r²SCAN gives MgZn4S5 [Cmc21] a net moment of 0.00 μB per formula unit.

r²SCAN predicts that NbFeP$_{2}$ [Pnma, no. 62] has a net moment of 1.83 μB per formula unit.

r²SCAN gives Zr2TcAl [Fm-3m] a net moment of 0.00 μB per formula unit.

LDA predicts that CuCo [Pmma] (remark: another spin order may be lower) has a net moment of 1.62 μB per formula unit.